Calculated properties

According to r²SCAN, orthorhombic Sr3Mo2N6 in Imm2, #44 has a hole Frohlich coupling of 2.42, a hole polaron binding of 148 meV and a hole polaron mass of 3.8 m_e.
At the r²SCAN level, Ti2Pt2InSb in I-42d shows a hole Frohlich coupling of 0.341, a hole polaron binding of 9.6 meV, a hole polaron mass of 1.5 m_e and a mean longitudinal polar phonon of 28 meV.
According to r²SCAN+rVV10 and r²SCAN, monoclinic Al3AsSe3 in Cm, #8 has a hole Frohlich coupling of 1.12, a hole polaron binding of 45 meV, a hole polaron mass of 1.4 m_e and a mean longitudinal polar phonon of 37 meV.
According to r²SCAN, monoclinic Sn4(C2O4)(PO4)2 in P21/c, #14 has a hole Frohlich coupling of 5.52 and a mean longitudinal polar phonon of 38 meV.
According to r²SCAN+U, rhombohedral Ba4NiO6 in R-3c, #167 has a hole Frohlich coupling of 3.12, a hole polaron binding of 145 meV, a hole polaron mass of 2.8 m_e and a mean longitudinal polar phonon of 45 meV.
According to r²SCAN, rhombohedral MgAl2TiO6 in R3, #146 has a hole Frohlich coupling of 4.17, a hole polaron binding of 420 meV, a hole polaron mass of 9.3 m_e and a mean longitudinal polar phonon of 95 meV.
At the r²SCAN level, orthorhombic magnesium silicon diphosphide in Pna21, #33 shows a hole Frohlich coupling of 0.413 and a hole polaron binding of 23 meV.
At the r²SCAN level, monoclinic Ca5SeS4 in C2/m, #12 shows a hole Frohlich coupling of 1.85, a hole polaron binding of 78 meV, a hole polaron mass of 0.96 m_e and a mean longitudinal polar phonon of 41 meV.
According to r²SCAN, monoclinic BaAu2(SO4)4 in C2/m, #12 has a hole Frohlich coupling of 11.5 and a mean longitudinal polar phonon of 44 meV.
According to r²SCAN+rVV10 and r²SCAN, monoclinic C6H4Cu2N4S2 in P21/c, #14 has a hole Frohlich coupling of 1.36, a hole polaron binding of 30 meV, a hole polaron mass of 2.4 m_e and a mean longitudinal polar phonon of 22 meV.